Computed values

Crystal; Symmetry; System; Theory; Result
wurtzite InP; P63mc; +4.5% shear strain between [11-20] and [1-100]; PET-OMat-S (machine-learned potential); lowest optical phonon at the zone centre (negative if imaginary) 52.26 cm⁻¹
AgPb2InS4; C2/m; -; derived from perturbation theory for the dielectric response (r²SCAN); "largest principal refractive index 3.41; mean Born charge of In 4.40 e"